Simulation summary

- Cd<sub>3</sub>Cu<sub>2</sub>O<sub>5</sub> (#15), start: r²SCAN+U: G₀W₀@r2SCAN+U spin splitting of the conduction band minimum from G0W0 on top of r2SCAN+U 0.20 eV, quasiparticle spin splitting of the VB edge in r²SCAN+U-based G_0W_0 0.77 eV